DFT results

harmonic phonons (r2SCAN+U, with PBEsol+U's Born charges) predicts that MnHfO3 (space group R3c) has a ratio of upper to lower edge of the lowest phonon band gap (r2SCAN+U, 1 if no gap) of 1.05, a zero-point energy (r2SCAN+U) of 59.8 meV per atom, a lattice vibrational entropy at 298 K from r²SCAN+U harmonic phonons of 106.5 J/(mol K) and a harmonic lattice specific heat at T = 298 K at the r²SCAN+U level of 100.0 J/(mol K).

harmonic phonons (r2SCAN+U, with PBEsol's Born charges) predicts that CuGd3O6 (space group P-1) (element: Cu) has a ratio of upper to lower edge of the lowest phonon band gap (r2SCAN+U, 1 if no gap) of 1.02, a zero-point energy (r2SCAN+U) of 58.1 meV per atom, a lattice vibrational entropy at 298 K from r²SCAN+U harmonic phonons of 221 J/(mol K), a harmonic lattice specific heat at T = 298 K at the r²SCAN+U level of 201 J/(mol K), a centroid of the Cu partial vibrational DOS (r2SCAN+U) of 273 cm⁻¹ and a r2SCAN+U mean force constant of Cu of 372.2 N/m.

harmonic phonons (r2SCAN+U, with PBEsol+U's Born charges) predicts that NiO8Ta2Zn2 (space group C2/c) has a ratio of upper to lower edge of the lowest phonon band gap (r2SCAN+U, 1 if no gap) of 1.05, a zero-point energy (r2SCAN+U) of 66.0 meV per atom, a lattice vibrational entropy at 298 K from r²SCAN+U harmonic phonons of 261 J/(mol K) and a harmonic lattice specific heat at T = 298 K at the r²SCAN+U level of 248 J/(mol K).

r2SCAN+U, harmonic gives O4Ti3 (space group Pnma) a ratio of upper to lower edge of the lowest phonon band gap (r2SCAN+U, 1 if no gap) of 1.02, a zero-point energy (r2SCAN+U) of 73.0 meV per atom, a lattice vibrational entropy at 298 K from r²SCAN+U harmonic phonons of 100.8 J/(mol K) and a C_V/V (r2SCAN+U, harmonic, T = 298 K) of 3.21 MJ/(m³·K).

harmonic phonons (r2SCAN+U, with PBEsol+U's Born charges) predicts that Mg4NiO5 (space group R-3m) has a ratio of upper to lower edge of the lowest phonon band gap (r2SCAN+U, 1 if no gap) of 1, a zero-point energy (r2SCAN+U) of 71.9 meV per atom, a lattice vibrational entropy at 298 K from r²SCAN+U harmonic phonons of 145 J/(mol K) and a harmonic lattice specific heat at T = 298 K at the r²SCAN+U level of 186 J/(mol K).

harmonic phonons (r2SCAN+U, with PBEsol+U's Born charges) gives CuNa4O3 (space group Cc) a ratio of upper to lower edge of the lowest phonon band gap (r2SCAN+U, 1 if no gap) of 1.15, a zero-point energy (r2SCAN+U) of 48.0 meV per atom, a lattice vibrational entropy at 298 K from r²SCAN+U harmonic phonons of 205.6 J/(mol K) and a harmonic lattice specific heat at T = 298 K at the r²SCAN+U level of 172.0 J/(mol K).

harmonic phonons (r2SCAN+U, with PBEsol+U's Born charges) predicts that Th2S3-type titanium(III) oxide (Ti2O3) (space group Pnma) has a ratio of upper to lower edge of the lowest phonon band gap (r2SCAN+U, 1 if no gap) of 1, a zero-point energy (r2SCAN+U) of 73.7 meV per atom, a lattice vibrational entropy at 298 K from r²SCAN+U harmonic phonons of 72.0 J/(mol K), a harmonic lattice specific heat at T = 298 K at the r²SCAN+U level of 91.5 J/(mol K) and a C_V/V (r2SCAN+U, harmonic, T = 298 K) of 3.29 MJ/(m³·K). Experiment gives Ti2O3 (R-3c) a heat capacity of 95.8 J/(mol K) (298.15 K). Experiment gives Ti2O3 (trigonal, R-3c) a standard entropy of 79 J/(mol K) (298 K).

harmonic phonons (r2SCAN+U, with PBEsol+U's Born charges) gives O4Ti2V (space group C2/m) a ratio of upper to lower edge of the lowest phonon band gap (r2SCAN+U, 1 if no gap) of 1, a zero-point energy (r2SCAN+U) of 68.3 meV per atom, a lattice vibrational entropy at 298 K from r²SCAN+U harmonic phonons of 114.8 J/(mol K) and a harmonic lattice specific heat at T = 298 K at the r²SCAN+U level of 133.0 J/(mol K).

harmonic phonons (r2SCAN+U, with PBEsol+U's Born charges) gives CuMnO2 (space group C2/m) a ratio of upper to lower edge of the lowest phonon band gap (r2SCAN+U, 1 if no gap) of 1, a zero-point energy (r2SCAN+U) of 63.0 meV per atom, a lattice vibrational entropy at 298 K from r²SCAN+U harmonic phonons of 86.4 J/(mol K) and a harmonic lattice specific heat at T = 298 K at the r²SCAN+U level of 77.6 J/(mol K).

harmonic phonons (r2SCAN+U, with PBEsol+U's Born charges) predicts that Li2CrO3 (space group C2/m) has a ratio of upper to lower edge of the lowest phonon band gap (r2SCAN+U, 1 if no gap) of 1, a zero-point energy (r2SCAN+U) of 75.6 meV per atom, a lattice vibrational entropy at 298 K from r²SCAN+U harmonic phonons of 85.2 J/(mol K) and a harmonic lattice specific heat at T = 298 K at the r²SCAN+U level of 108.6 J/(mol K).

harmonic phonons (r2SCAN+U, with PBEsol+U's Born charges) gives MoO3Y (space group Pnma) a ratio of upper to lower edge of the lowest phonon band gap (r2SCAN+U, 1 if no gap) of 1.06, a zero-point energy (r2SCAN+U) of 61.3 meV per atom, a lattice vibrational entropy at 298 K from r²SCAN+U harmonic phonons of 103.5 J/(mol K) and a harmonic lattice specific heat at T = 298 K at the r²SCAN+U level of 98.5 J/(mol K).

harmonic phonons (r2SCAN+U+rVV10, with PBEsol+U's Born charges) gives molybdenum tetrafluoride (MoF4) (space group I4/m) a ratio of upper to lower edge of the lowest phonon band gap (r2SCAN+U, 1 if no gap) of 1.25, a zero-point energy (r2SCAN+U) of 55.5 meV per atom, a lattice vibrational entropy at 298 K from r²SCAN+U harmonic phonons of 123.5 J/(mol K) and a harmonic lattice specific heat at T = 298 K at the r²SCAN+U level of 102.0 J/(mol K).